{"compound": "La3YPt4", "space_group": "P-1", "method": "r2SCAN", "elastic tensor component C45 [GPa]": -5.3, "elastic tensor component C46 [GPa]": -1.1, "elastic tensor component C56 [GPa]": -1.0}
{"compound": "strontium gold arsenide SrAuAs", "space_group": "#194", "method": "PET-OMat-S (machine-learned potential)", "lowest ω_opt(Γ) (< 0 if imaginary) [cm⁻¹]": 47.92}
{"compound": "largely disordered Pt3La/ZrO2, interfacial oxygen 4.5 nm⁻²", "method": "r2SCAN", "remark": "a learned potential made the glass; this method failed its lab check", "effective gate work function φm,eff [eV]": 4.651}
{"compound": "cesium iron osmium oxide CsFeOsO6", "space_group": "#149", "method": "HSE06", "calculated smallest direct band-gap energy Eg,dir [eV]": 1.75, "calculated band gap including spin-orbit coupling [eV]": 1.65}
{"compound": "amorphous Bi63Nb25Al12 oxide", "method": "r2SCAN+rVV10", "remark": "a learned potential made the glass", "harmonic specific heat at 100 K [kJ/(kg K)]": 0.147, "harmonic specific heat at 150 K [kJ/(kg K)]": 0.201, "harmonic specific heat at 200 K [kJ/(kg K)]": 0.241, "harmonic specific heat at 250 K [kJ/(kg K)]": 0.270, "harmonic specific heat at 300 K [kJ/(kg K)]": 0.292, "harmonic specific heat at 400 K [kJ/(kg K)]": 0.319}
{"compound": "silver cadmium oxide Ag2CdO4", "space_group": "#88", "system": "N substituting for O (NO)", "method": "r2SCAN with HSE06 band edges", "(0/−) thermodynamic transition level above the valence band edge [eV]": 2.04, "(0/−) thermodynamic transition level below the conduction band edge [eV]": 0.11}
{"compound": "KCsH2Cl4", "space_group": "#97", "method": "LDA", "remark": "without LO-TO splitting", "highest Γ-point phonon frequency [cm⁻¹]": 1190}
{"compound": "Hf-Ni-Pd-Al compound Hf3NiPd2Al3", "space_group": "#189", "method": "r2SCAN", "EFG Vzz (Hf) [×10²¹ V/m²]": 8.82, "η of the EFG at Hf": 0.38, "Hf quadrupolar coupling constant CQ (absolute value) [MHz]": 719, "highest-frequency Hf NQR line [MHz]": 152, "EFG Vzz (Ni) [×10²¹ V/m²]": 2.29, "η of the EFG at Ni": 0.00}
{"compound": "sodium lithium plutonium bromide NaLiPuBr6", "space_group": "#163", "method": "r2SCAN+rVV10 shifted to the HSE06 gap", "refractive index in the long-wavelength limit": 1.94, "optical dielectric constant": 3.77, "n at 589 nm": 2.17, "optical anisotropy Δn in the long-wavelength limit": 0.025, "optical birefringence at 589 nm": 0.179, "energy at which direct absorption first reaches 1 per micrometre [eV]": 2.12}
{"compound": "copper tantalum tungsten oxide CuTaWO6", "space_group": "#113", "method": "HSE06", "calculated smallest direct band-gap energy Eg,dir [eV]": 2.61, "calculated band gap including spin-orbit coupling [eV]": 2.37, "density [g/cc]": 8.04, "energy relative to the most stable decomposition products [meV per atom]": 53}
{"compound": "SiO2(001) (α-cristobalite structure) with a Pt(111) overlayer", "method": "r2SCAN+rVV10 with HSE06 band edges", "electron injection barrier [eV]": 4.14, "experimental value": "Pt on SiO2 (amorphous): Schottky barrier for electrons = 4.4 eV (film)"}
{"compound": "Sr3LaNb3O12", "space_group": "R3", "method": "r2SCAN", "elastic tensor component C11 [GPa]": 254, "elastic tensor component C12 [GPa]": 109, "elastic tensor component C13 [GPa]": 74.5, "elastic tensor component C33 [GPa]": 170, "elastic tensor component C44 [GPa]": 58.6, "elastic tensor component C14 [GPa]": 18.4}
{"compound": "CH3Cl3Sn", "space_group": "#62", "system": "1 GPa", "method": "rVV10", "CBM effective mass [mₑ]": 0.65}
{"compound": "lithium uranium oxide Li3UO4", "space_group": "#47", "method": "PBEsol+U", "net magnetization [μB/atom]": 0.12}
{"compound": "indium gallium aluminum arsenide InGa2Al3As6", "space_group": "#25", "method": "r2SCAN", "calculated widest gap in the density of states around EF [eV]": 1.225, "calculated energy gap between occupied and unoccupied states [eV]": 1.225}
{"compound": "strontium palladium platinum oxide SrPdPtO6", "space_group": "#149", "method": "r2SCAN", "electron effective mass in the ab plane [mₑ]": 2.3}